SrCaHfRuO6 [F-43m]
functional: r²SCAN
remark: another spin order may be lower
magnetic moment per formula unit: 2.0 μB

KSr<sub>4</sub>O<sub>4</sub>F [I4/m]
functional: HSEsol
magnetic moment per formula unit: 0.00 μB

HfTiNb<sub>4</sub>Mn<sub>2</sub>P<sub>4</sub> [Pm]
functional: r²SCAN+rVV10
remark: another spin order may be lower
magnetic moment per formula unit: 4.85 μB

iron tin fluoride (FeSnF<sub>6</sub>) [R-3]
functional: r²SCAN+rVV10
remark: other calculations of this phase find no net moment
magnetic moment per formula unit: 4.01 μB

Ba<sub>5</sub>PS<sub>3</sub> [P2/m]
functional: r²SCAN+rVV10
remark: the magnetic order is undecided
magnetic moment per formula unit: 0.9 μB

Cr-Pd-Ag compound CrPd<sub>4</sub>Ag [Pmmm]
functional: r²SCAN
magnetic moment per formula unit: 0.00 μB

Ba<sub>24</sub>Sr<sub>7</sub>GeO<sub>32</sub> [R3m]
functional: r²SCAN
magnetic moment per formula unit: 0.00 μB

strontium iridium oxide (SrIr<sub>2</sub>O<sub>6</sub>) [P-31m]
functional: r²SCAN
magnetic moment per formula unit: 0.00 μB

(NO<sub>2</sub>)SbF<sub>6</sub> (nitronium hexafluoroantimonate) [Cmmm]
functional: optB86b-vdW
magnetic moment per formula unit: 0.00 μB

Li<sub>2</sub>SiO<sub>3</sub> (lithium metasilicate) [Cmc2<sub>1</sub>]
functional: PBEsol
magnetic moment per formula unit: 0.00 μB

cesium vanadium bromide (CsVBr<sub>3</sub>) [P6<sub>3</sub>/mmc]
functional: LDA
remark: not the ground state
magnetic moment per formula unit: 2.2 μB

barium hafnium oxide (Ba<sub>3</sub>HfO<sub>5</sub>) [P4/ncc]
functional: r²SCAN
magnetic moment per formula unit: 0.00 μB

Ba<sub>4</sub>As<sub>2</sub>Te [I-42d]
functional: r²SCAN+rVV10
magnetic moment per formula unit: 0.00 μB

SmAg₃Te₃ [R-3]
functional: r²SCAN+rVV10
remark: 4f moments left out
magnetic moment per formula unit: 0.00 μB

CaFe<sub>2</sub>O<sub>4</sub> (calcium ferrite) [P2<sub>1</sub>]
functional: HSE06
magnetic moment per formula unit: 0.00 μB

H<sub>4</sub>Si<sub>3</sub>O<sub>4</sub> [P2<sub>1</sub>]
functional: r²SCAN+rVV10
magnetic moment per formula unit: 0.00 μB

MgGa2SiN4 [Pmn21]
functional: HSE06
magnetic moment per formula unit: 0.00 μB

ikunolite (Bi4S3) [R-3m]
functional: rev-vdW-DF2
magnetic moment per formula unit: 0.00 μB

cesium magnesium manganese arsenide (CsMg<sub>2</sub>Mn<sub>2</sub>As<sub>3</sub>) [P4mm]
functional: r²SCAN
magnetic moment per formula unit: 0.00 μB

Cs-Au-Sn compound Cs<sub>2</sub>AuSn [P-4m2]
functional: r²SCAN
magnetic moment per formula unit: 0.00 μB

Sc2BeSi3 [Fmmm]
functional: r²SCAN
magnetic moment per formula unit: 0.00 μB

Mg2VO4 [I41/amd]
functional: r²SCAN+U
remark: the magnetic order is undecided
magnetic moment per formula unit: 1.00 μB

rubidium indium hydride (RbInH<sub>2</sub>) [Cmcm]
functional: HSE06
magnetic moment per formula unit: 0.00 μB

MgPSe<sub>2</sub>S [C2/m]
functional: HSE06+D3
magnetic moment per formula unit: 0.00 μB

Sm3Ru [Pnma]
functional: r²SCAN
remark: 4f moments left out
magnetic moment per formula unit: 0.00 μB

pyrite-type CdS2 [Pa-3]
functional: r²SCAN+rVV10
magnetic moment per formula unit: 0.00 μB

HfO(SeO3) [C2/c]
functional: r²SCAN+D4
magnetic moment per formula unit: 0.00 μB

Hf-Ni-Pt-Sn compound Hf<sub>3</sub>NiPt<sub>2</sub>Sn<sub>3</sub> [Imm2]
functional: r²SCAN
magnetic moment per formula unit: 0.00 μB

Pd-Fe-Co-Ni compound PdFeCoNi [Pmmm]
functional: revPBE
remark: another spin order may be lower
magnetic moment per formula unit: 5.57 μB

defect chalcopyrite manganese gallium selenide
functional: WC
remark: other calculations of this phase find no net moment
magnetic moment per formula unit: 5.00 μB

α-scandium oxyhydroxide [Pnma]
functional: r²SCAN+rVV10
magnetic moment per formula unit: 0.00 μB

Ta-Ir-Au compound TaIr<sub>3</sub>Au<sub>2</sub> [P-3m1]
functional: r²SCAN
magnetic moment per formula unit: 0.00 μB